Computed values

Ti3Al(0001) [P6_3/mmc] grown on BaMgF4(010) [Cmc2_1]
functional: r²SCAN+rVV10
shortest film–substrate distance: 2.07 angstrom
potential step due to the interface dipole: 1.74 eV

NbP(001) [I4_1md] grown on TaN(100) [Fm-3m], lattice match 2
functional: r²SCAN+rVV10
shortest film–substrate distance: 2.08 angstrom

PdCoO2(01-12) [R-3m] grown on BaTiO3(110) [P4mm]
functional: r²SCAN+rVV10
shortest film–substrate distance: 1.88 angstrom
potential step due to the interface dipole: 1.28 eV

Pnma NiSi(111) on R-3m Bi2Te2S(0001)
functional: r²SCAN+rVV10
shortest film–substrate distance: 2.44 angstrom

HfTe2(0001) [P-3m1] grown on TbVO4(110) [I4_1/amd]
functional: r²SCAN+rVV10
shortest film–substrate distance: 3.02 angstrom
potential step due to the interface dipole: -0.09 eV

F-43m GaP(100) on I-42d ZnSnP2(100), fit 3
functional: r²SCAN+rVV10
shortest cross-interface distance d_min: 2.34 angstrom

I4/mmm In(110) on Ia-3 In2O3(100)
functional: r²SCAN+rVV10
shortest film–substrate distance: 2.11 angstrom

Ti5Si3(10-10) [P6_3/mcm] grown on Li3Sb(110) [Fm-3m]
functional: r²SCAN+rVV10
shortest film–substrate distance: 2.51 angstrom
potential step due to the interface dipole: -0.125 eV

Pm-3m TaIr3(110) on R-3m B6As(10-11)
functional: r²SCAN+rVV10
shortest film–substrate distance: 2.16 angstrom
potential step due to the interface dipole: -0.96 eV

TiN(100) [Fm-3m] grown on Si(100) [Fd-3m]
functional: r²SCAN+rVV10
shortest film–substrate distance: 1.84 angstrom
potential step due to the interface dipole: -1.95 eV

NbN(100) [Fm-3m] grown on AgInTe2(110) [I-42d]
functional: r²SCAN+rVV10
shortest film–substrate distance: 2.88 angstrom
potential step due to the interface dipole: -1.67 eV

Pt(111) [Fm-3m] grown on RbDyS2(0001) [R-3m], lattice match 2
functional: r²SCAN+rVV10
shortest film–substrate distance: 3.43 angstrom
potential step due to the interface dipole: 3.89 eV